Computed values

crystal  symmetry  method  remark  total magnetic moment [μB/formula unit]
Zn27O26Se  F-43m  HSE  -  0.00
PtAu2ZrO5  P4mm  r²SCAN  -  0.00
PbLaYO2  C2/m  r²SCAN+rVV10  -  0.00
Ba3SnP3  P21/c  r²SCAN+rVV10  -  0.00
K2RhF6  P-3m1  OFR2  other calculations of this phase find no net moment  1.00
HgTi2OTe2  P4/mmm  r²SCAN  -  0.00
NaLu5Ti2O12  P-1  r²SCANh  -  0.00
CuAlCr4Te8  F-43m  r²SCAN+rVV10  -  0.00
BaCrS2  P4/nmm  WC  other calculations of this phase find no net moment  3.95
HgUO4  Cmmm  r²SCAN+rVV10  -  0.00
ZnSnTcN3  C222  r²SCAN  -  0.02
LaCoNb2N4  Cmcm  r²SCAN  -  0.00